Pb3BaI8 in R-3m, no. 166
functional: r2SCAN+rVV10
average partial charge on barium by Bader partitioning: 1.46 e
average partial charge on lead by Bader partitioning: 1.01 e
average partial charge on iodine by Bader partitioning: -0.56 e